First-principles data

Sr3In2As4 (space group C2/m)
functional: r²SCAN+rVV10
convex hull distance ΔE_hull: 60 meV atom⁻¹
E_coh: 3.60 eV per atom
calculated density: 4.92 g/cc

Sr3SnRuO7 (space group No. 107)
functional: r2SCAN
remark: metallic, and in good metals electrons carry most of the heat
Pugh's ratio B/G: 1.85
compressional wave velocity: 6.50 km s⁻¹
shear sound velocity: 3.64 km s⁻¹
average elastic wave velocity v_m: 4.06 km s⁻¹
Debye temperature: 505 K
lower limit of lattice thermal conductivity: 1.3 W/(m K)

Zn16Si16Sb31As(10-1) surface (space group No. 5)
functional: r2SCAN
specific surface energy: 0.76 J/m^2

GaAlN2 (space group I-42d), Al vacancy, in the growth that favours it most
functional: r²SCAN with HSE06 band edges
defect formation energy E^f for a mid-gap Fermi level: 7.57 eV

Na4MnTeO6 (space group No. 5)
functional: HSE06
maximum absolute local magnetic moment on Mn (atomic-sphere integration): 4.27 μ_B

Mo5S6Se4 (space group No. 8), ultrathin sheet, 1-layer
functional: r²SCAN+D3(BJ)
cleaving energy: 0.44 J/m^2

Sr3Pt4Ga4 (space group No. 217)
functional: r2SCAN
average Bader charge of Sr: 1.40 e
average Bader charge of Pt: -1.30 e
average Bader charge of Ga: 0.25 e

CoPt2 (space group No. 164)
functional: r2SCAN
normalized volume derivative of the magnetic moment, (V/M)(dM/dV): 0.40
bulk modulus: 230 GPa

Bi6MgO7(PO4)2 (space group No. 5)
functional: r2SCAN
m_e*: 0.79 mₑ

CuPd5AuSn (space group No. 38)
functional: LDA
remark: doubtful: it includes the strain energy of another functional's geometry
ΔE_mix vs. P-6m2 Cu6AuSn and P-6m2 Pd6AuSn: -42.65 meV atom⁻¹

Ba2Sr2P2O (space group I4/mmm), electrons
functional: r²SCAN + spin-orbit coupling
remark: The undoped crystal's own electrons and holes change the coefficient by 10 μV/K or more up to 10¹⁸ per cm³ at 900 K, and the second set's often at heavier doping and lower temperature too. Those values hang on the gap, and on giving electrons and holes the same relaxation time. r2SCAN usually makes a gap too narrow. HSE06 gives these bands a gap of 1.19 eV
maximum S²σ/τ at 300 K: 2.8 ×10¹⁰ W/(m K² s)
maximum S²σ/τ at 600 K: 7.4 ×10¹⁰ W/(m K² s)
maximum S²σ/τ at 900 K: 13 ×10¹⁰ W/(m K² s)

KSrZnF6 (space group No. 74)
functional: r2SCAN
magnetic moment: 0.00 μB per atom

HfCuSiAs (space group No. 129)
functional: r2SCAN
average Bader volume of Hf: 13.5 Å3
average Bader volume of Cu: 12.0 Å3
average Bader volume of Si: 17.8 Å3
average Bader volume of As: 20.1 Å3

Cs5SiAs3 (space group No. 62)
functional: r²SCAN+rVV10
m_e*: 1.60 mₑ

Ba8Pt4Sc3O18 (space group Pm-3m)
functional: r2SCAN
spontaneous magnetization: 0.021 T
spin polarisation at the Fermi level: -93 %

Ti2GeO6 (space group No. 136)
functional: r²SCAN + spin-orbit coupling
intrinsic σ/τ along the a axis at 900 K: 9.2e-05 ×10¹⁸ per Ω m s
ratio of c-axis electrical conductivity to relaxation time at 900 K without doping: 0.00019 ×10¹⁸ per Ω m s